Calculated properties

When Sc4AlGeN2 (P-6m2) is calculated with r2SCAN, the energy above hull is 141 meV/atom, the cohesive energy is 5.48 eV/atom, the states at Fermi level is 0.43 per eV per atom, the unenhanced Sommerfeld coefficient is 8.00 mJ/(mol K²) and the density is 4.06 g/cm³.
We ran r2SCAN on Sc2Ir5B2P (P4/mbm) and found that its energy above hull is 70 meV/atom, its cohesive energy is 6.76 eV/atom, its states at Fermi level is 0.21 per eV per atom, its unenhanced Sommerfeld coefficient is 4.9 mJ/(mol K²), its density is 13.94 g/cm³ and its formation energy with spin-orbit coupling is -0.793 eV/atom.
We ran r2SCAN on Mg4RhPd2Ag (R-3m) and found that its energy above hull is 29 meV/atom, its cohesive energy is 3.45 eV/atom, its states at Fermi level is 0.43 per eV per atom, its unenhanced Sommerfeld coefficient is 8.00 mJ/(mol K²) and its density is 6.79 g/cm³.
When Ti2FeCo2IrAl2 (P-4m2) is calculated with r2SCAN, the energy above hull is 24 meV/atom, the cohesive energy is 5.40 eV/atom, the states at Fermi level is 0.25 per eV per atom, the unenhanced Sommerfeld coefficient is 4.80 mJ/(mol K²), the density is 8.36 g/cm³ and the formation energy with spin-orbit coupling is -0.669 eV/atom.
We ran r2SCAN on Sr2Pd6AlP (R-3m) and found that its energy above hull is 64 meV/atom, its cohesive energy is 4.28 eV/atom, its states at Fermi level is 0.07 per eV per atom, its unenhanced Sommerfeld coefficient is 1.8 mJ/(mol K²) and its density is 7.12 g/cm³.
When Ba2ZnTaO6 (Fm-3m) is calculated with r2SCAN, the energy above hull is 82 meV/atom, the cohesive energy is 5.78 eV/atom, the states at Fermi level is 0.49 per eV per atom, the unenhanced Sommerfeld coefficient is 11.7 mJ/(mol K²), the density is 7.53 g/cm³ and the formation energy with spin-orbit coupling is -2.726 eV/atom.
When Rh5In7 (I4mm) is calculated with r2SCAN, the energy above hull is 105 meV/atom, the cohesive energy is 4.05 eV/atom, the states at Fermi level is 0.61 per eV per atom, the unenhanced Sommerfeld coefficient is 17.3 mJ/(mol K²) and the density is 9.27 g/cm³.
We ran r²SCAN+rVV10 on BiRh2Te2 (P6_3/mmc) and found that its energy above hull is 96 meV/atom, its cohesive energy is 4.17 eV/atom, its states at Fermi level is 0.40 per eV per atom, its unenhanced Sommerfeld coefficient is 4.75 mJ/(mol K²), its density is 9.70 g/cm³ and its formation energy with spin-orbit coupling is -0.307 eV/atom.